DFT results

Calculations on SnHgAg2S2Te2 [Fmm2] with DFT-PBEsol yield a minimum optical phonon frequency ω_min at the Γ point (imaginary modes negative) of 14.02 cm⁻¹.
With DFT-HSE06, we obtain for Co2CuAl [Fm-3m] (remark: doubtful) a minimum optical phonon frequency ω_min at the Γ point (imaginary modes negative) of 178.2 cm⁻¹.
Calculations on Ga3Tl2P3S3 [Pm] (lattice fixed to that of Tl2In3P3S3) with PET-OMAD-S+D3(BJ) (machine-learned potential) yield a minimum optical phonon frequency ω_min at the Γ point (imaginary modes negative) of 33.14 cm⁻¹.
With DFT-PBEsol, we obtain for LiBaN [I4mm] a minimum optical phonon frequency ω_min at the Γ point (imaginary modes negative) of -172.4 cm⁻¹.
Calculations on ordered Hf0.5Ti0.5NbO4 [P2/m] with MACE-MPA-0 (machine-learned potential) yield a minimum optical phonon frequency ω_min at the Γ point (imaginary modes negative) of 48.07 cm⁻¹.
With DFT-r2SCAN, we obtain for ZnWO4 [P2/c] (+2% uniaxial strain along [010]) a minimum optical phonon frequency ω_min at the Γ point (imaginary modes negative) of 83.63 cm⁻¹.
Calculations on BiNa2AgBr6 [R3] with DFT-PBEsol yield a minimum optical phonon frequency ω_min at the Γ point (imaginary modes negative) of 40.02 cm⁻¹, an average electronic part of the relative permittivity of 4.819, a directionally averaged long-wavelength refractive index of 2.195 and a linear birefringence (e-ray index minus o-ray index) of 0.057.
Calculations on InAlGa2Sb4 [Amm2] with PET-OMAD-S (machine-learned potential) yield a minimum optical phonon frequency ω_min at the Γ point (imaginary modes negative) of 36.25 cm⁻¹.
With DFT-PBEsol, we obtain for NiGe2 [C2/m] a minimum optical phonon frequency ω_min at the Γ point (imaginary modes negative) of 115.0 cm⁻¹.
Calculations on ordered Si0.5Ge0.125Sn0.375 [Cmm2] with SevenNet-0 (machine-learned potential) yield a minimum optical phonon frequency ω_min at the Γ point (imaginary modes negative) of 58.32 cm⁻¹.
With HISS+SOC, we obtain for AuAg2Li3F6 [C2/m] a minimum optical phonon frequency ω_min at the Γ point (imaginary modes negative) of 66.62 cm⁻¹.
With DFT-r2SCAN, we obtain for Cu3FeSi6N6 [P-31m] a minimum optical phonon frequency ω_min at the Γ point (imaginary modes negative) of -68.91 cm⁻¹.
With DFT-r2SCAN, we obtain for Cu3NCl2I [Pm] a minimum optical phonon frequency ω_min at the Γ point (imaginary modes negative) of -71.10 cm⁻¹.
With SevenNet-0 (machine-learned potential), we obtain for Cu2NiMn [I4/mmm] (lattice fixed to that of MnPtCu2) a minimum optical phonon frequency ω_min at the Γ point (imaginary modes negative) of 102.1 cm⁻¹.
Calculations on HgCuAuGeS4 [I-4] with DFT-r2SCAN yield a minimum optical phonon frequency ω_min at the Γ point (imaginary modes negative) of -29.95 cm⁻¹.
Calculations on VNa2KO4 [I-42m] with DFT-r2SCAN yield a minimum optical phonon frequency ω_min at the Γ point (imaginary modes negative) of 122.4 cm⁻¹.